{"compound": "cerium cobalt germanide (Ce3CoGe3)", "space_group": "Imm2", "method": "r²SCAN", "magnetic moment per formula unit [μB]": 2.74}
{"compound": "Cu4GeP8", "space_group": "I41/a", "method": "r2SCAN+rVV10", "magnetic moment per formula unit [μB]": 0.00}
{"compound": "lithium tetrahydrogallate", "space_group": "I41/amd", "method": "r2SCAN+rVV10", "magnetic moment per formula unit [μB]": 0.00}
{"compound": "U2PN2", "space_group": "P-3m1", "method": "LDA", "magnetic moment per formula unit [μB]": 1.10}